Simulation summary

Calculations on VFePdPt (I-4m2) with r²SCAN yield a mean atoms-in-molecules (AIM) charge on V of 1.19 e, a mean atoms-in-molecules (AIM) charge on Fe of 0.46 e, a mean atoms-in-molecules (AIM) charge on Pd of -0.57 e and a mean atoms-in-molecules (AIM) charge on Pt of -1.07 e. Calculations on AlCrFe<sub>2</sub> (P4/mmm) with r²SCAN yield a mean atoms-in-molecules (AIM) charge on Fe of -0.86 e, a mean atoms-in-molecules (AIM) charge on Cr of 0.39 e and a mean atoms-in-molecules (AIM) charge on Al of 1.33 e. Calculations on Fe2Pt8Cu (C2/m) with r²SCAN yield a mean atoms-in-molecules (AIM) charge on Fe of 0.97 e, a mean atoms-in-molecules (AIM) charge on Pt of -0.30 e and a mean atoms-in-molecules (AIM) charge on Cu of 0.46 e. Calculations on AgAuLa<sub>2</sub>Si<sub>2</sub> (P-6m2) with r²SCAN yield a mean atoms-in-molecules (AIM) charge on La of 1.63 e, a mean atoms-in-molecules (AIM) charge on Ag of -0.69 e, a mean atoms-in-molecules (AIM) charge on Au of -1.23 e and a mean atoms-in-molecules (AIM) charge on Si of -0.67 e. Calculations on CsHgLiS<sub>2</sub> (Cmme) with r2SCAN+rVV10 yield a mean atoms-in-molecules (AIM) charge on Cs of 0.82 e, a mean atoms-in-molecules (AIM) charge on Li of 0.88 e, a mean atoms-in-molecules (AIM) charge on Hg of 0.38 e and a mean atoms-in-molecules (AIM) charge on S of -1.04 e. Calculations on OSY<sub>2</sub> (P4/nmm) with r²SCAN yield a mean atoms-in-molecules (AIM) charge on Y of 1.70 e, a mean atoms-in-molecules (AIM) charge on O of -1.49 e and a mean atoms-in-molecules (AIM) charge on S of -1.92 e. With r2SCAN+rVV10, we obtain for C<sub>4</sub>F<sub>6</sub>O<sub>4</sub>Ru (P-1) a mean atoms-in-molecules (AIM) charge on Ru of 1.24 e, a mean atoms-in-molecules (AIM) charge on C of 1.85 e, a mean atoms-in-molecules (AIM) charge on O of -1.17 e and a mean atoms-in-molecules (AIM) charge on F of -0.66 e. Calculations on RuZr<sub>2</sub> (I4/mmm) with r²SCAN yield a mean atoms-in-molecules (AIM) charge on Zr of 0.91 e and a mean atoms-in-molecules (AIM) charge on Ru of -1.70 e. With r2SCAN+rVV10, we obtain for Na<sub>2</sub>P<sub>2</sub>Se<sub>6</sub>Tl<sub>2</sub> (C2/m) a mean atoms-in-molecules (AIM) charge on Na of 0.84 e, a mean atoms-in-molecules (AIM) charge on Tl of 0.55 e, a mean atoms-in-molecules (AIM) charge on P of 0.41 e and a mean atoms-in-molecules (AIM) charge on Se of -0.60 e. With r²SCAN, we obtain for Be<sub>3</sub>Os (I4/mmm) a mean atoms-in-molecules (AIM) charge on Os of -4.67 e and a mean atoms-in-molecules (AIM) charge on Be of 1.56 e. With r2SCAN+rVV10, we obtain for Ge<sub>3</sub>IrTe<sub>4</sub>Y<sub>8</sub> (R-3m) a mean atoms-in-molecules (AIM) charge on Y of 1.74 e, a mean atoms-in-molecules (AIM) charge on Ir of -2.17 e, a mean atoms-in-molecules (AIM) charge on Ge of -2.07 e and a mean atoms-in-molecules (AIM) charge on Te of -1.38 e. With r²SCAN, we obtain for LaPt<sub>2</sub>Rh (R-3m) a mean atoms-in-molecules (AIM) charge on La of 1.59 e, a mean atoms-in-molecules (AIM) charge on Rh of -0.27 e and a mean atoms-in-molecules (AIM) charge on Pt of -0.66 e.